Al4TeSeS2 [R3m] by SevenNet-0+D3(BJ) (machine-learned potential) => cell volume V (hexagonal axes, 24 atoms) 574.5 Å³
KOsO3 [R-3, #148] by r2SCAN+rVV10 => unit-cell volume (hexagonal axes) 438.3 Å³, number of atoms in the cell 30
MgRhZn4 [F-43m, #216] by r2SCAN => cell volume V 340.3 Å³, number of formula units Z 4
BeZn2HgTe4 [P-42m, #111] by HSE06 => cell volume V 228.9 Å³, number of formula units Z 1
Tb5CuBi3 [P-62m, #189] by r2SCAN+rVV10 => cell volume (Z = 2) 473.2 Å³
ScHfGe4 [Pm] by optB88-vdW => unit cell volume 113.0 Å³, number of atoms in the cell 6
KNbO3 [R-3] by r2SCAN => unit-cell volume (hexagonal axes) 456.0 Å³, number of formula units Z 6
Co2AgNi2Al5 [Amm2] by PET-OMat-S (machine-learned potential) => volume of the conventional unit cell 254.6 Å³, number of formula units Z 2
CeAu6Si2 [P4/mmm, #123] by PBEsol => unit cell volume 160.0 Å³, number of formula units Z 1
CrWO3 [R-3, #148] by r2SCAN+U => unit-cell volume (hexagonal axes, 30 atoms) 322.8 Å³, volume per atom 10.76 Å³
rock-salt PbSe [Fm-3m] by optB88-vdW => cell volume 238.4 Å³, number of formula units Z 4
AgCuCl2 [P-4m2] by vdW-DF-cx (remark: doubtful: it relaxed to a cell whose proportions differ from the given one's by over 8%) => volume of the unit cell (Z = 1) 75.16 Å³